We ran DFT (r2SCAN) on Sc₃SbN₂ [P6₃/mmc, no. 194] and found that its formation energy relative to the convex hull is 156 meV per atom, its atomisation energy per atom is 5.70 eV/atom, its DOS at the Fermi level is 0.40 per eV per atom, its γ_bare is 5.64 mJ/(mol K²), its volumetric mass density is 5.28 g/cc and its formation energy per atom including spin-orbit coupling is -1.670 eV/atom.
We ran PBEsol+DMFT on Pd9Ni2Au [P4/mmm] (at 12 GPa) and found that its Sommerfeld constant is 53.35 mJ/(mol K²).
We ran r2SCAN, quasi-harmonic to first order, at constant pressure, with the electrons' part, if any on A15 Mo₃Ge [Pm3̄n, no. 223] and found that its heat capacity at constant pressure at 300 K (r2SCAN) is 94.8 J/(mol K).
When Be₁₆SnGe₁₅As₃₂ [P4̄, no. 81] is calculated with r2SCAN, harmonic, at constant volume, the molar heat capacity at constant volume at 298 K (harmonic, r²SCAN) is 1363 J/(mol K).
We ran DFT (r2SCAN) on C15 CaAl₂ [Fd3̄m, no. 227] and found that its formation energy relative to the convex hull is 0.0 meV per atom, its atomisation energy per atom is 3.45 eV/atom, its DOS at the Fermi level is 0.41 per eV per atom, its γ_bare is 2.88 mJ/(mol K²) and its volumetric mass density is 2.46 g/cc. In experiments on it, the density is 2.405 g/cm³ (X-ray density).
We ran self-consistent phonons (a learned potential corrected by r2SCAN, on DFT's structure as the potential relaxed it when warm) on zinc blende AlAs [F4̄3m, no. 216] (temperature: 300) and found that its SCPH phonon free energy at 300 K using a machine-learned potential corrected to r2SCAN is 5.0 meV per atom, its lattice vibrational entropy at T = 300 K (SCPH, ML force field corrected to r2SCAN) is 53.2 J/(mol K), its temperature above which the structure is dynamically stable by SCPH with a machine-learning potential corrected to r2SCAN is 0.0 K and its degree of anharmonicity σ at 300 K from SCPH with a machine-learned potential corrected to r2SCAN, neglecting zero-point vibrations is 0.16. When it is measured, the standard entropy is 60.2 J/(mol K) (cubic, 298 K).
When the hafnium rhodium nitride Hf₃RhN [Cmcm, no. 63] is calculated with DFT (r2SCAN), the formation energy relative to the convex hull is 0.0 meV per atom, the atomisation energy per atom is 7.09 eV/atom, the DOS at the Fermi level is 0.43 per eV per atom, the γ_bare is 5.10 mJ/(mol K²), the volumetric mass density is 13.35 g/cc and the formation energy per atom including spin-orbit coupling is -1.228 eV/atom.
We ran DFT (r2SCAN) on the yttrium nickel germanide YNi₂Ge₂ [I4/mmm, no. 139] and found that its formation energy relative to the convex hull is 0.0 meV per atom, its atomisation energy per atom is 4.95 eV/atom, its DOS at the Fermi level is 0.61 per eV per atom, its γ_bare is 7.15 mJ/(mol K²) and its volumetric mass density is 7.34 g/cc.
We ran r2SCAN+U+rVV10 on Ti₃SeCl₇ [P3, no. 143] and found that its molar heat capacity at constant volume at 50 K is 66 J/(mol K), its molar heat capacity at constant volume at 100 K is 154 J/(mol K), its molar heat capacity at constant volume at 200 K is 230 J/(mol K), its molar heat capacity at constant volume at 298 K is 252 J/(mol K), its molar heat capacity at constant volume at 600 K is 268 J/(mol K) and its molar heat capacity at constant volume at 1000 K is 273 J/(mol K).
We ran PBEsol+DMFT on ZrTiAg [Cm] and found that its Sommerfeld constant is 4.251 mJ/(mol K²).
When CePdGa6 [P4/mmm] is calculated with DFT (r2SCAN), the formation energy relative to the convex hull is 0.0 meV per atom, the atomisation energy per atom is 3.69 eV/atom, the DOS at the Fermi level is 0.33 per eV per atom, the γ_bare is 6.24 mJ/(mol K²) and the volumetric mass density is 7.37 g/cc.
When Be₆Te₅O [P31m, no. 157] is calculated with DFT-PBEsol, the average ε∞ is 8.153, the average linear thermal expansion coefficient at 300 K is 8.108 10⁻⁶/K, the heat-capacity-weighted average of the mode Grüneisen parameters at 300 K is 0.986, the constant-pressure heat capacity at 300 K is 241.8 J/(mol K), the S at 298.15 K is 287.5 J/(mol K) and the direction-averaged n(0) is 2.855.
When melt-quenched amorphous 35.1TiO₂–17Ga₂O₃–24.6GeO₂–23.4SiO₂ (mol%) is calculated with r2SCAN+rVV10 (remark: a learned potential made the glass), the vibrational entropy S_vib at 300 K is 2.13 k_B per atom and the zero-point energy is 81.4 meV per atom.
We ran DFT (r2SCAN) on the scandium germanide Sc₂Ge [Pnma, no. 62] and found that its formation energy relative to the convex hull is 81 meV per atom, its atomisation energy per atom is 4.71 eV/atom, its DOS at the Fermi level is 0.42 per eV per atom, its γ_bare is 3.00 mJ/(mol K²) and its volumetric mass density is 4.46 g/cc.
When In2SbAs [P-4m2] is calculated with r2SCAN+rVV10, the formation energy relative to the convex hull is 23 meV per atom, the atomisation energy per atom is 3.05 eV/atom, the DOS at the Fermi level is 0.002 per eV per atom, the γ_bare is 0.016 mJ/(mol K²), the volumetric mass density is 5.65 g/cc and the formation energy per atom including spin-orbit coupling is -0.260 eV/atom.
When the Nb-V-Pd compound NbVPd₁₄ [P4/mmm, no. 123] is calculated with DFT (r2SCAN), the formation energy relative to the convex hull is 31 meV per atom, the atomisation energy per atom is 4.51 eV/atom, the DOS at the Fermi level is 0.92 per eV per atom, the γ_bare is 34.7 mJ/(mol K²) and the volumetric mass density is 11.36 g/cc.